Q: What does r2SCAN+rVV10 give for amorphous Si43Y26Al24B7 oxynitride with 20% N (remark: a learned potential made the glass)?
A: The speed of sound (longitudinal) is 6.51 km s⁻¹ and the transverse speed of sound is 3.56 km s⁻¹.

Q: What does r²SCAN give for the Sr(3d) photoemission peak of Sr4Ti3O10 in I4/mmm, no. 139 (reference: strontium, in space group 225)?
A: The binding energy EB (E_VBM = 0) is 131.35 eV, the chemical shift of the core level is -2.85 eV, the initial-state contribution to the core-level shift is -4.39 eV and the final-state contribution to the core-level shift is 1.54 eV.

Task: estimate the r²SCAN result for Ca2AuZn4Ga3 in P-4m2, no. 115.
Answer: principal component of the electric field gradient at the calcium site 0.90 ×10²¹ V/m², Ca-site field-gradient asymmetry parameter 0.48, Ca quadrupolar coupling magnitude 0.887 MHz and maximum calcium nuclear quadrupole resonance (NQR) frequency 0.186 MHz

Task: estimate the r2SCAN + SOC result for Sb2S3 in C2/m, no. 12 (remark: The undoped crystal's own electrons and holes change the coefficient by 10 μV/K or more up to 10¹⁸ per cm³ at 900 K, and the second set's often at heavier doping and lower temperature too. Those values hang on the gap, and on giving electrons and holes the same relaxation time. r2SCAN usually makes a gap too narrow. HSE06 gives these bands a gap of 1.69 eV).
Answer: intrinsic σ/τ along the most conductive axis at 900 K 0.0056 ×10¹⁸ per Ω m s, intrinsic conductivity per relaxation time σ/τ at 900 K along the second most conductive axis 0.0031 ×10¹⁸ per Ω m s and lowest principal conductivity over scattering time at 900 K without doping 0.0027 ×10¹⁸ per Ω m s

Q: What does r²SCAN give for La2Ni3PtSi4 in P-4m2, no. 115?
A: The maximum ρλ over the transport axes is 23.6 ×10⁻¹⁶ Ω m².

Task: estimate the GGA-PBEsol result for VFe4AlSi2 in R-3m, no. 166 (remark: doubtful: the gap is so narrow that the bands may be inverted).
Answer: hole effective mass (harmonic mean over directions) 0.329 m0

Task: estimate the r²SCAN result for Ca3Ir4Sn4 in I-43m, no. 217.
Answer: formation energy per atom -0.56 eV atom⁻¹

Task: estimate the r²SCAN result for Dy3NiSi2 in Pnma, no. 62.
Answer: density of states at the Fermi level 0.41 per eV per atom

Q: What does r2SCAN+U give for Ta3V(PO4)6 in P1, no. 1?
A: The electron effective mass along [10−1] is 27 m0.

Q: What does r2SCAN+rVV10 give for Hg2P2Se6 in C2/c, no. 15?
A: The effective mass of electrons is 0.40 m0.

Q: What does r²SCAN give for Pt4Si in P4/nmm, no. 129?
A: The calculated density is 17.45 g/cm3, the E_hull (compound itself excluded from the hull) is 4 meV/atom, the cohesive energy is 5.96 eV atom⁻¹ and the DOS(EF) is 0.45 per eV per atom.

Q: What does PBE0, of the electrons alone, at long wavelengths give for HfO2 in C2/m, no. 12?
A: The birefringence δ is 0.177 and the refr. index is 1.977.
Experimentally, HfO2 (phase not stated) has a refractive index of 1.95 (infrared).

Task: estimate the PBEsol+DMFT at 600 K with a fixed double counting result for TiCrGe in P4/nmm.
Answer: spectral weight on magnetic ions normalised to the total at the poorer edge of the DMFT energy gap, assigned 0 if there is no gap or a broad band sets it 0.00 %

Task: estimate the HSE06 + SOC result for n-type carriers in Cu2GaBSe4 in I-4, no. 82.
Answer: thermopower at 600 K for a doping level of 1e+18 cm⁻³ -364 μV/K, thermopower at 600 K for a doping level of 1e+19 cm⁻³ -189 μV/K and thermopower at 600 K for a doping level of 1e+20 cm⁻³ -109 μV/K

Q: What does r²SCAN give for Heusler Co2ZnGe?
A: The formation energy per atom is -0.03 eV atom⁻¹.

Task: estimate the MS-B86bl result for TaRuAs in F-43m, no. 216.
Answer: formation energy per atom -0.44 eV atom⁻¹

Task: estimate the r2SCAN + SOC result for n-type carriers in SrInAsO in P63mc, no. 186.
Answer: thermopower at 300 K for a doping level of 1e+18 cm⁻³ -257 μV/K, thermopower at 300 K for a doping level of 1e+19 cm⁻³ -96 μV/K and thermopower at 300 K for a doping level of 1e+20 cm⁻³ -30 μV/K

Task: estimate the r²SCAN result for Rh5Te8 in P-3m1.
Answer: average volume per atom 23.6 A^3/atom

Q: What does r²SCAN give for Sb4O7 in P-1, no. 2?
A: The single-crystal elastic constant C45 is -10.2 GPa, the single-crystal elastic constant C46 is 7.6 GPa and the single-crystal elastic constant C56 is -3.8 GPa.

Q: What does r²SCAN give for Zr2Co2Ga in Immm, no. 71?
A: The principal component of the electric field gradient at the zirconium site is 2.53 ×10²¹ V/m², the Zr-site field-gradient asymmetry parameter is 0.35, the Zr quadrupolar coupling magnitude is 10.8 MHz, the maximum zirconium nuclear quadrupole resonance (NQR) frequency is 3.15 MHz, the principal component of the electric field gradient at the cobalt site is 2.16 ×10²¹ V/m² and the Co-site field-gradient asymmetry parameter is 0.29.

Q: What does HSE06 give for a neutral Pd vacancy (site 1 of 4) in Pd5Bi2 in P-1 (28-atom cell)?
A: The average DOS within approximately ±0.4 eV of the Fermi level is 0.380 states/eV per atom.

Task: estimate the r2SCAN + SOC result for HgSnS in Cmcm, no. 63 (remark: The undoped crystal's own electrons and holes change the coefficient by 10 μV/K or more up to 10²⁰ per cm³ at 300 K, up to 10²⁰ at 600 K and up to 10²⁰ at 900 K, and the second set's often at heavier doping and lower temperature too. Those values, of which some even have their sign reversed, hang on the overlap, and on giving electrons and holes the same relaxation time. r2SCAN can close a real gap. HSE06 gives these bands no gap).
Answer: ratio of a-axis electrical conductivity to relaxation time at 300 K without doping 28 ×10¹⁸ per Ω m s, ratio of a-axis electrical conductivity to relaxation time at 600 K without doping 31 ×10¹⁸ per Ω m s, ratio of a-axis electrical conductivity to relaxation time at 900 K without doping 34 ×10¹⁸ per Ω m s, undoped conductivity σ along lattice vector b divided by scattering time τ at 300 K 24 ×10¹⁸ per Ω m s, undoped conductivity σ along lattice vector b divided by scattering time τ at 600 K 26 ×10¹⁸ per Ω m s and undoped conductivity σ along lattice vector b divided by scattering time τ at 900 K 30 ×10¹⁸ per Ω m s

Q: What does r²SCAN give for Ta5WCrC5 in I4mm, no. 107?
A: The calculated density is 14.28 g/cm3, the E_hull (compound itself excluded from the hull) is 15 meV/atom, the cohesive energy is 8.00 eV atom⁻¹ and the DOS(EF) is 0.47 per eV per atom.

Task: estimate the r²SCAN result for PdAu4Ag3 in I4/mmm (+2.4% biaxial strain in the (001) plane, other dimensions held).
Answer: average nearest-neighbor distance 2.909 Å, smallest first-neighbour distance of gold 2.898 Å and maximum first-shell bond length around gold 2.961 Å